DFT results

C2/m Sc2Si2O7(110) on P-3m1 HfSe2(0001) was studied in r2SCAN+rVV10, where its interface separation energy equals 0.320 J/m^2, its shortest nearest-neighbour distance across the interface equals 3.02 Å and its interface dipole (ID) equals 0.430 eV.